DFT results

Formula & Symmetry & System & Theory & Remark & Result \\
\hline
marcasite FeS2 & Pnnm & P on S's site & r²SCAN with HSE06 band edges & further charges may be stable & unpaired-electron count n$_{unp}$ at a net charge of 0 1; unpaired-electron count n$_{unp}$ at a net charge of -1 0.00 \\
(10$\bar{1}$) Fe$_{3}$Al$_{8}$ surface & C2/c & 2 Al termination above Al & DFT (r2SCAN) & - & outward displacement of the outermost Al atoms relative to the slab centre -0.22 Å \\
BaV$_{3}$(PO$_{4}$)$_{2}$F$_{2}$ & C2 & - & r²SCAN+U & - & crystallographic density D$_{x}$ 4.26 g/cm^3 \\
Ni$_{10}$Ge$_{3}$O$_{16}$ & R$\bar{3}$m & temperature: 300 & Boltzmann equation in PET-OMat, on a structure that the potential relaxed and DFT didn't & without scattering by spins & average κ$_{L}$ at 300 K (MLIP, BTE) 13.34 W/(m K); lattice contribution to the thermal conductivity at 300 K, maximum over all directions (Boltzmann transport, machine-learnt potential) 14.47 W/(m K); lowest principal lattice thermal conductivity (LTC) at 300 K from a phonon BTE calculation with a machine learning potential (MLP) 12.77 W/(m K); κ$_{ph}$ anisotropy ratio (max/min, 300 K, MLFF + BTE) 1.13; MLIP-BTE average κ$_{lat}$ at 300 K with no isotope scattering 13.57 W/(m K); κ$_{lat}$ (a axis, 300 K, MLIP-BTE) 12.77 W/(m K) \\
Fe2NiPtN & P4/mmm, no. 123 & - & DFT (r2SCAN) & - & magnetic moment at the Fe site 2.78 Bohr magnetons; magnetic moment at the Ni site 0.35 Bohr magnetons; magnetic moment at the Pt site 0.44 Bohr magnetons; magnetic moment at the N site 0.04 Bohr magnetons \\
hexagonal CdSe & - & interstitial Cd diffusion, ion charge: 2, path: the easiest that leads in all three directions & r²SCAN+rVV10 on a learned potential's paths & - & migration energy for three-dimensional diffusion 0.38 eV \\
In2Se3-oct on GaSe & - & - & HSE06 with r²SCAN's spin-orbit shift & - & calculated energy gap of GaSe 2.983 eV; calculated energy gap of In$_{2}$Se$_{3}$-oct 1.504 eV \\
NH$_{4}$HS$_{2}$O$_{7}$ & P2$_{1}$/c & - & r²SCAN+rVV10 & - & main component V$_{zz}$ of the EFG tensor at N 0.16 ×10²¹ V/m²; EFG asymmetry parameter η at the N site 0.96; magnitude of e²qQ/h at the N site 0.079 MHz; position of the highest-frequency peak in the nitrogen NQR spectrum 0.079 MHz \\
(021) Y$_{3}$InC$_{2}$ surface & Cmcm & - & DFT (r2SCAN) & - & surface energy σ 1.27 J m-2 \\
LaInSe$_{2}$ & Amm2 & - & HSE06 with spin–orbit coupling & - & intrinsic c-axis thermopower at 300 K 404 uV/K; intrinsic c-axis thermopower at 600 K 303 uV/K; intrinsic c-axis thermopower at 900 K 256 uV/K \\
(11$\bar{2}$3) Y$_{3}$MoO$_{6}$ surface & R$\bar{3}$ & - & r²SCAN+U & may be polar & surface energy σ 1.45 J m-2 \\
Ca2Ag3Sn4 & Fmmm & - & DFT (r2SCAN) & - & ε″ (interband, 3 eV) 9.0; ε″ (interband, 5 eV) 5.2 \\